Calculated properties

MgSn2P2 (space group Cmc21) by PET-MAD-S 1.6 (machine-learned potential) -> unit cell volume 501.7 Å³, number of formula units Z 4
infinite-layer CaCuO2 by hybrid DFT (HSE06) -> unit cell volume 46.87 Å³, number of atoms in the cell 4, volume per atom 11.72 Å³
cubic Li7VAl7Si8 (space group F-43m) by DFT (r2SCAN) -> unit cell volume 1639 Å³, number of atoms in the cell 92
VO2(M1) (space group P21/c) by DFT (r2SCAN) -> unit cell volume (12 atoms) 116.8 Å³
hexagonal KC8 (space group P6/mmm) by DFT-PBEsol -> unit cell volume (9 atoms) 111.6 Å³
cubic Cd4Te3Se (space group P-43m) by DFT-PBEsol -> unit cell volume 262.0 Å³, number of formula units Z 1
cubic Ba4Zr3TaO12 (space group Im-3m) by DFT-PBE -> unit cell volume (Z = 2) 599.8 Å³
half-Heusler TiPtGe (space group F-43m) by PET-MAD-S 1.6 (machine-learned potential) -> unit cell volume 210.5 Å³, number of atoms in the cell 12